Reported measurements

By experiment, one obtains for In a Sommerfeld coefficient of 1.6 mJ/(mol K²).
By experiment, one obtains for TaNb2HfZrTi a Sommerfeld coefficient of 44.706 mJ/(mol K²).
By experiment, one obtains for Sc a Sommerfeld coefficient of 10.8 mJ/(mol K²).
Measurements on V0.1Fe0.9 (polycrystal, as-cast, 9.0 wt.% V) yield a Sommerfeld coefficient of 3.35 mJ/(mol K²).
By experiment, one obtains for NaAlGe a Sommerfeld coefficient of 0.441 mJ/(mol K²).
Measurements on Cu3Au (ordered) yield a Sommerfeld coefficient of 2.6 mJ/(mol K²).
Measurements on Ti0.8Mo0.2 (quenched, nominal composition) yield a Sommerfeld coefficient of 7.1 mJ/(mol K²).
By experiment, one obtains for ThNi2.5Al2.5 (polycrystal) a Sommerfeld coefficient of 13.44 mJ/(mol K²).